Calculated properties

Crystal & Symmetry & Theory & Remark & Result \\
\hline
Be$_5$NiB$_2$ & No. 140 & r2SCAN & - & cell volume V (32 atoms) 263.7 Å³; volume per atom 8.240 Å³ \\
Al$_6$AgCuTi$_4$ & No. 12 & EAM (force field) & doubtful: it relaxed to a cell whose proportions differ from the given one's by over 8% & volume of the unit cell (Z = 2) 405.6 Å³ \\
Pd4CuIn & C2/m & PBEsol & - & volume of the conventional unit cell 178.2 Å³; number of atoms in the cell 12 \\
GaZn$_2$CuSr & No. 44 & r2SCAN+D3(BJ)-ATM & - & unit cell volume (Z = 2) 191.1 Å³ \\
AsSeI & P21/c & r2SCAN+D3 & - & volume of the unit cell 364.6 Å³; number of formula units Z 4; volume per atom 30.38 Å³ \\
ilmenite-type ZnSnO3 & R-3 & r2SCAN+rVV10 & - & cell volume V (hexagonal axes, Z = 6) 338.7 Å³ \\
Rb4AuHCl2 & P2/m & r2SCAN+D3(BJ)-ATM & - & unit cell volume 283.0 Å³; number of atoms in the cell 8 \\
Cr & Im-3m & PBEsol & - & cell volume 22.29 Å³; number of atoms in the cell 2; volume per atom 11.14 Å³ \\